First-principles data

| Crystal | Symmetry | Functional | Remark | Exothermicity of the O2 uptake reaction [eV per molecule] |
|---|---|---|---|---|
| Mo2Te3Se | P3m1, trigonal | r²SCAN+rVV10 | the crystal is unstable | 5.63 |